Computed values

BaPb16Sr7 [Pm] was studied in PBEsol (remark: doubtful: the cells may differ in a second way, such as a distortion that only some of them made, so their differences needn't come from the stated change), where its avg. NN distance at the Pb site (3 neighbors) equals 3.223 Å.